First-principles data

Q: What does r2SCAN give for Hg2Zn3(CN)4Cl2 (space group C222)?
A: The ion-clamped dielectric constant is 2.40.

Q: What does r2SCAN give for ordered K₀.₇Na₀.₃Cl (space group Cmmm)?
A: The ion-clamped dielectric constant is 2.29, the lowest optic-mode frequency ω_opt,min is 21 cm⁻¹, the frequency of the highest optical mode at the Γ point (LO–TO splitting included) is 231 cm⁻¹ and the frequency of Na vibrating in phase with its periodic images is 95 cm⁻¹.